Calculated properties

formula	space group	system	method	remark	result	experiment
α-quartz silicon(IV) oxide	P3$_{2}$21	pair made of an interstitial Cu atom and Al incorporated on the Si sublattice (Cu$_{\mathrm{i}}$–Al$_{\mathrm{Si}}$)	r2SCAN	the host may rearrange around Al_Si–Cu_i(-2); the host may rearrange around Cu_i(-1)	binding energy (positive if they attract) (Al_Si(-1) + Cu_i(-1) → Al_Si–Cu_i(-2)) -0.40 eV	-
C$_{32}$H$_{30}$N$_{4}$O$_{10}$	P$\bar{1}$	-	r²SCAN+rVV10	-	distance to the next valence band 0.07 eV	-
Fe6O7F5	C2	-	HSE06	-	sizes of the largest moments within atomic spheres (Fe) 3.95 μB; sizes of the largest moments within atomic spheres (O) 0.11 μB; sizes of the largest moments within atomic spheres (F) 0.11 μB	-
barium carbodiimide	I4/mcm	-	r2SCAN	-	shear modulus 30 GPa; Young's modulus 77 GPa	-
ordered CaHf$_{0.5}$Zr$_{1.5}$Ir$_{2}$	C222	-	SevenNet-0 (machine-learned potential)	-	highest zone-centre vibration of the computed cell 196.4 cm⁻¹; energy of mixing from CaHf2Ir2 and CaZr2Ir2 in the I4/mmm structure -0.350 meV/atom	-
SrAlSi5O2N7	P1	-	r²SCAN with spin–orbit coupling	-	valence spin splitting 0.00 meV; conduction spin splitting 0.00 meV	-
ZrPdAg	I4mm	(110) surface, 12.3 Å film	r2SCAN	-	surface energy 1.5 J/m2	-
Sc$_{4}$SnTe$_{3}$	Pm$\bar{3}$m	-	MACE-MPA-0 (machine-learned potential)	-	lowest optical phonon at the zone centre (negative if imaginary) 35.52 cm⁻¹	-
Ca$_{2}$HfSe$_{4}$	Pbam	-	r²SCAN+rVV10 shifted to the HSE06 gap	-	refractive index at long wavelengths 2.60; electronic permittivity 6.76; refractive index at 589 nm 2.94; birefringence at long wavelengths 0.114; birefringence at 589 nm 0.397; onset of direct absorption at 1 per μm 2.18 eV	-
PbSn$_{4}$HgSe$_{6}$	P2/m	+2% isotropic strain within the (010) plane	MACE-MPA-0 (machine-learned potential)	-	energy relative to the unstrained cell 4.058 meV/atom; mean in-plane stress, positive in tension 1.181 GPa	-
GaIrS	Pmn21	-	r²SCAN shifted to the HSE06 gap with spin–orbit coupling	-	computed onset above band gap 0.20 eV; onset of direct absorption at 10 per μm 1.70 eV; direct absorption at 589 nm 27 per μm; efficiency of an ideal solar cell 0.5 μm thick by direct absorption 26.2 %	-
LiCuPdCl6	P42nm	-	r2SCAN	-	electron density of states mass 2.4 m_e; effective density of conduction states at 300 K 9.4e+19 per cm³; distance to the next conduction band of its spin 0.00 eV; hole mass 4.6 m_e; hole density of states mass 8.9 m_e; effective density of valence states at 300 K 6.7e+20 per cm³	-
SrNiPdSi$_{2}$	I$\bar{4}$m2	-	r2SCAN	-	resistivity times mean free path along worst axis 12.3 ×10⁻¹⁶ Ω m²	-
Pm-3m MgAg(110) on I4mm BaSrTi2O6(100) [perovskite (110)]	-	-	r²SCAN+rVV10 with HSE06 band edges	this method failed a lab check: a barrier's change between two metals on one substrate	electron barrier 0.0918 eV; hole barrier 3.21 eV	-
ScInN2	I41/amd	-	PBEsol	-	formation energy -0.9 eV/atom	-
In$_{0.25}$Al$_{0.75}$As$_{0.4375}$P$_{0.5625}$/GaAs heterojunction, (001) orientation, at the in-plane lattice constant of GaAs	-	-	HSE06 with spin–orbit coupling	-	electron barrier from the first layer into the second -0.070 eV; hole barrier from the first layer into the second -0.643 eV; computed first layer's gap 2.017 eV; computed second layer's gap 1.304 eV	-
C$_{10}$H$_{12}$Br$_{4}$O	P2$_{1}$	-	r²SCAN+rVV10	-	field gradient Vzz (O) 16.3 ×10²¹ V/m²; field gradient's asymmetry (O) 0.98; quadrupole coupling size (O) 10.1 MHz; highest NQR line (O) 2.68 MHz	-
In$_{2}$SnTe$_{2}$Se$_{2}$	P$\bar{3}$m1	-	r²SCAN+rVV10	-	net magnetic moment 0.0 μB/atom	-
TiVS$_{3}$	P2$_{1}$/m	-	r2SCAN	-	largest spin moment within a sphere 1.60 μB	-
monoclinic aluminum orthoniobate	-	Si incorporated on the Al sublattice (Si$_{\mathrm{Al}}$)	r²SCAN with HSE06 band edges	further charges may be stable	zero phonon line (hole capture at charge 0) 3.75 eV; relaxation energy (hole capture at charge 0) 0.87 eV; mean phonon energy (hole capture at charge 0) 88 meV; lower bound on the Huang Rhys factor (hole capture at charge 0) 9.8; classical barrier to nonradiative capture (hole capture at charge 0) 2.40 eV; emission peak if radiative (hole capture at charge 0) 2.89 eV	-
scheelite-type yttrium vanadate	-	-	HSE06	-	computed band gap 4.4 eV	YVO4 (I41/amd): band gap = 3.8 eV
Li$_{3}$AgGe	R3m	-	r²SCAN+rVV10, from the Fermi surface	-	mean plasma frequency 5.30 eV	-
Cu$_{5}$Zn	C2/m	-	r2SCAN	-	resistivity times mean free path along worst axis 7.76 ×10⁻¹⁶ Ω m²	-
Eu$_{3}$AsSe$_{2}$	Immm	-	r²SCAN+rVV10	-	band centre from the Fermi level (filled shells, As 4p) -1.40 eV; electrons per atom (filled shells, Se 4p) 4.6; band centre from the Fermi level (filled shells, Se 4p) -3.04 eV	-
calcium dicarbide	I4/mmm	-	HSE06	-	computed least direct gap 3.70 eV	-
Ca$_{2}$LaIr	Pnma	-	r2SCAN	-	width of hyperbolic range 0.00 eV; mean interband ε2 from 800 to 2500 nm 31	-
BaPdIn$_{2}$	Cmcm	-	r2SCAN	-	wavelength (dip in reflectance) 400 nm; reflectance (dip in reflectance) 47 %	-
monoclinic gallium sesquioxide	-	pair made of C incorporated on the O sublattice and Al incorporated on the Ga sublattice (C$_{\mathrm{O}}$–Al$_{\mathrm{Ga}}$)	r2SCAN	Al_Ga–C_O(+4) has rearranged away from the named sites	binding energy (positive if they attract) (Al_Ga(0) + C_O(+4) → Al_Ga–C_O(+4)) -0.20 eV	-
Zn$_{6}$S$_{2}$TeSe$_{3}$	P1	-	HSE06	doubtful: it includes the strain energy of another functional's geometry	energy of mixing from Zn3SSe2 and Zn3STe2 in the Cc structure 8.601 meV/atom	-
LaMgIn$_{3}$	I$\bar{4}$m2	-	r2SCAN	-	absorption of a small sphere in water (400 to 700 nm) 12 μm²/μm³; absorption of a small sphere in water (700 to 1350 nm) 5.2 μm²/μm³	-
Ba$_{2}$OSe	Pmn2$_{1}$	F incorporated on the Se sublattice (F$_{\mathrm{Se}}$)	DD-RSH-CAM	-	transition level above valence band (+1/0) 3.35 eV; transition level below conduction band (+1/0) 0.28 eV	-
CaLa3	P4/mmm	-	r2SCAN	-	volume 39 Å³/atom	-